Simulation summary

With r²SCAN+rVV10 with HSE06 band edges, we obtain for P63/mcm Y5Ge3(0001) on R-3 MgTiO3(0001) (remark: this method failed a lab check: a barrier's change between two metals on one substrate) an n-type Schottky barrier of 0.602 eV and a p-type Schottky barrier of 4.66 eV.
With r2SCAN, we obtain for CaLaAgAu intermetallic (space group #216) a real part of the dielectric function at 633 nm of -4.5 and an optical dielectric constant (imaginary part, 633 nm) of 12.